Calculated properties

- Ca2Ag2Al (Immm): DFT (r2SCAN) elastic constant (C44) 22.0 GPa, elastic constant (C55) 17.8 GPa, elastic constant (C66) 44.6 GPa
- NaInSi₂O₆ (C2/c): hybrid DFT (HSE06) computed least direct gap 5.72 eV
- Zn5S4Te (P3m1): DFT (LDA) (remark: doubtful: it includes the strain energy of another functional's geometry) formation energy -0.8 eV per atom
- Tl₂AgCuSe₄ (I-4): r2SCAN+rVV10 mean Bader charge (Tl) 0.72 e, mean Bader charge (Ag) 0.30 e, mean Bader charge (Cu) 0.45 e, mean Bader charge (Se) -0.55 e
- La₆As₃TeSe₂ (P-1), S atom occupying a Se lattice site, substituted fraction x = 1/6: DFT (LDA) density of states within about 0.4 eV of the Fermi level 0.369 states/eV per atom
- ordered Mg₀.₂₅Hg₀.₂₅Zn₀.₅Se₀.₅S₀.₅ (Cm): hybrid DFT (HSE06) computed band gap 1.9 eV
- SbS₆IF₆ (P2/c): r2SCAN+rVV10 nearest neighbours (Sb–F) 1.89 Å, nearest neighbours (S–S) 2.04 Å, nearest neighbours (S–I) 2.63 Å
- melt-quenched amorphous Si₁₉.₁Sr₁₀.₃Al₈.₈O₆₁.₈: r2SCAN+rVV10 (remark: a learned potential made the glass) Cahill-Pohl minimum thermal conductivity at 300 K 0.96 W/(m K), Cahill-Pohl minimum thermal conductivity at high temperature 1.1 W/(m K), longitudinal speed of sound 5.22 km/s, transverse speed of sound 3.00 km/s
- Cu₆HfTaTe₇I (R3m), temperature: 300: DFT (r2SCAN) lattice thermal conductivity along c at 300 K by the Boltzmann equation in r2SCAN 0.98 W/(m K)
- Nb₆Fe₇ mu phase: DFT (r2SCAN) states at the Fermi level per eV per atom of its element (Nb 4d) 0.90, states at the Fermi level per eV per atom of its element (Fe 3d) 0.54
- RbNaMg2As2 (P4mm): r2SCAN+D4 electron effective mass 0.17 electron masses
- diamond-cubic germanium (Fd-3m), pair made of substitutional C and substitutional B: DFT (r2SCAN) binding energy (positive if they attract) (B_Ge(-1) + C_Ge(0) → B_Ge–C_Ge(-1)) -0.42 eV